Within r2SCAN, Y2Os (I4/mcm) is found to have a cell volume V (Z = 4) of 293.5 Å³. Within PBE, HfZrW4 (F-43m) is found to have a volume of the conventional unit cell (24 atoms) of 445.5 Å³. tetragonal Ti-Mn-Pd compound TiMnPd6 (P4/mmm) was studied in PBEsol, where its volume of the conventional unit cell equals 115.0 Å³ and its number of formula units Z equals 1. Within SevenNet-0+D3(BJ) (machine-learned potential), rhombohedral MgAcGeBr (R-3m) is found to have a volume of the conventional unit cell (hexagonal axes, 24 atoms) of 691.9 Å³ and a volume per atom of 28.83 Å³. orthorhombic tin molybdenum nitride SnMoN2 (Pca21) was studied in r²SCAN+rVV10, where its cell volume (16 atoms) equals 222.6 Å³ and its volume per atom equals 13.91 Å³. rhombohedral titanium niobium carbide TiNbC2 (R-3m) was studied in r2SCAN, where its unit-cell volume (hexagonal axes) equals 257.3 Å³, its number of atoms in the cell equals 24 and its volume per atom equals 10.72 Å³. monoclinic strontium copper palladium oxide Sr15Cu8PdO24 (C2) was studied in HSE06, where its conventional cell volume equals 1373 Å³ and its number of atoms in the cell equals 96. triclinic LiAgAl2Se3Te (P1) was studied in AM05, where its volume of the unit cell (8 atoms) equals 201.7 Å³ and its volume per atom equals 25.22 Å³.